DFT results

## K<sub>3</sub>TaS<sub>4</sub> [No. 62]
r2SCAN+rVV10 results
volume of the conventional unit cell: 917.1 Å³
number of atoms in the cell: 32
volume per atom: 28.66 Å³